DFT results

Q: What does r²SCAN give for the (11-20) surface of Hf3Zr3GaSb2 (P-62m) (ending in Hf over 2 Zr)?
A: The work function is 3.65 eV.

Task: estimate the r²SCAN with HSE06 band edges result for the O self-interstitial (O_i) in ε-Ag2V4O11 (remark: further charges may be stable).
Answer: zero phonon line (hole capture at charge 0) 1.02 eV, relaxation energy (hole capture at charge 0) 0.56 eV, classical barrier to nonradiative capture (hole capture at charge 0) 0.10 eV and emission peak if radiative (hole capture at charge 0) 0.47 eV